First-principles data

Ag2CuSbTe4 (I-42m) was studied in PET-OMAD-S (machine-learned potential), where its unit cell volume (16 atoms) equals 487.7 Å³.
Within rev-vdW-DF2, HfTiSnSe3S3 (Cm) is found to have a unit cell volume (18 atoms) of 417.5 Å³.
hcp metallic silver (P6_3/mmc) was studied in PBE, where its unit cell volume (2 atoms) equals 35.62 Å³.
Ga2 N1 P1 (P-4m2) was studied in optB88-vdW, where its unit cell volume equals 65.21 Å³ and its number of atoms in the cell equals 4.
Within Stillinger-Weber (force field), Cd1 S5 Zn4 (I-4m2) is found to have a unit cell volume of 414.3 Å³ and a number of formula units Z of 2.
InGa2BP4 (Cm) was studied in HSEsol+SOC, where its unit cell volume equals 299.6 Å³ and its number of atoms in the cell equals 16.
B3 Ni6 Pt1 (P2_1/m) was studied in r2SCAN, where its unit cell volume (Z = 2) equals 196.6 Å³ and its volume per atom equals 9.830 Å³.
Within r2SCAN, MgSnSb2 (I-42d) is found to have a unit cell volume of 556.5 Å³, a number of atoms in the cell of 16 and a volume per atom of 34.78 Å³.
BaFe2TiO6 (R3) was studied in PBEsol, where its unit cell volume (hexagonal axes) equals 347.5 Å³, its number of atoms in the cell equals 30 and its volume per atom equals 11.58 Å³.
Au2 F6 Ti1 (P-31m) was studied in r2SCAN, where its unit cell volume equals 124.9 Å³ and its number of atoms in the cell equals 9.
Within r2SCAN, In1 Pt1 Rh2 (I4/mmm) is found to have a unit cell volume (8 atoms) of 123.8 Å³ and a volume per atom of 15.48 Å³.
Within PBEsol, Al5 Mo1 (R-3c) is found to have a unit cell volume (hexagonal axes) of 546.4 Å³, a number of formula units Z of 6 and a volume per atom of 15.18 Å³.